crystal & method & work of separation [J/m^2] & smallest cross-interface atomic separation [angstrom] & interface dipole Δ [eV] \\
\hline
tetragonal Na₂HgO₂(001)/tetragonal MgF₂(100) & r²SCAN+rVV10 & 0.215 & 2.33 & -0.237 \\